We ran DFT-r2SCAN on Pt5Te (platinum telluride) (space group C2/m, monoclinic) and found that its cell volume is 197.1 Å³ and its number of formula units Z is 2.

When NbSiSe (space group P4/nmm, tetragonal) is calculated with r2SCAN+D3(BJ), the cell volume (6 atoms) is 108.9 Å³.

When NaYbS2 (sodium ytterbium sulfide) (space group R-3m, rhombohedral) is calculated with DFT-PBE, the cell volume (hexagonal axes, Z = 3) is 265.3 Å³.

When K2AgCoF6 (space group P21/c) is calculated with r2SCAN+rVV10, the cell volume (20 atoms) is 282.8 Å³.

We ran DFT-r2SCAN on the Co-Rh-Ga compound Co5RhGa6 (space group Cmmm, orthorhombic) and found that its cell volume (24 atoms) is 288.7 Å³.

We ran DFT-HSE06 on BaPd4O8 (space group R-3m) and found that its cell volume (hexagonal axes, Z = 3) is 624.8 Å³.

When titanium(III) borate (space group C2/c, monoclinic) is calculated with DFT-PBE, the cell volume is 347.2 Å³, the number of atoms in the cell is 40 and the volume per atom is 8.680 Å³.

We ran r2SCAN+rVV10 on HfSnPtSe6 (hafnium tin platinum selenide) (space group P312, trigonal) and found that its cell volume is 227.7 Å³, its number of atoms in the cell is 9 and its volume per atom is 25.30 Å³.

When RhAg3 (space group Cmmm) is calculated with PET-OMat-S (machine-learned potential), the cell volume (Z = 2) is 133.5 Å³ and the volume per atom is 16.69 Å³.

We ran Stillinger-Weber (force field) on ZnSe (space group P42/mnm) and found that its cell volume (Z = 4) is 201.5 Å³.

We ran DFT-r2SCAN on TaWMo2P4 (tantalum tungsten molybdenum phosphide) (space group Pmm2, orthorhombic) and found that its cell volume is 118.1 Å³ and its number of atoms in the cell is 8.

When LuCoC2 (lutetium cobalt carbide) (space group Amm2, orthorhombic) is calculated with DFT-HSE06, the cell volume (Z = 2) is 90.24 Å³ and the volume per atom is 11.28 Å³.

We ran revPBE on CuNb (space group Pm-3m) and found that its cell volume is 31.06 Å³ and its number of formula units Z is 1.

We ran MACE-MPA-0 (machine-learned potential) on IrRhPd2 (space group C2/m) and found that its cell volume (Z = 2) is 117.5 Å³ and its volume per atom is 14.68 Å³.

We ran PBE+D3(BJ) on InScTe3 (space group Cm) and found that its cell volume (10 atoms) is 298.0 Å³ and its volume per atom is 29.80 Å³.

When TaCoSi (space group F-43m) is calculated with MS2, the cell volume (Z = 4) is 173.7 Å³.

We ran DFT-r2SCAN on lutetium orthotantalate (space group I41/a, tetragonal) and found that its cell volume is 284.5 Å³ and its number of formula units Z is 4.

We ran r2SCAN+rVV10 on half-Heusler YNiBi (space group F-43m) and found that its cell volume is 264.7 Å³ and its number of atoms in the cell is 12.

When ordered Ga0.8Al0.2As (space group Cm, monoclinic) is calculated with PET-OMat-S+D3(BJ) (machine-learned potential), the cell volume (20 atoms) is 458.3 Å³.

When AlSiCN (space group P3m1, trigonal) is calculated with DFT (LDA), the cell volume (Z = 1) is 41.01 Å³.

When the Ba-Sc-Ru compound BaSc5Ru4 (space group P4/nmm, tetragonal) is calculated with DFT-PBEsol, the cell volume (Z = 2) is 446.4 Å³.

When CdSnO2 (cadmium tin oxide) (space group P4mm, tetragonal) is calculated with PBE+D3(BJ), the cell volume is 67.38 Å³, the number of atoms in the cell is 4 and the volume per atom is 16.84 Å³.

We ran r2SCAN+rVV10 on NaSi2B12O5 (space group C2/m, monoclinic) and found that its cell volume (Z = 4) is 711.2 Å³.

We ran DFT-PBEsol on CdZnSSe (space group R3m) and found that its cell volume (hexagonal axes) is 281.3 Å³, its number of atoms in the cell is 12 and its volume per atom is 23.44 Å³.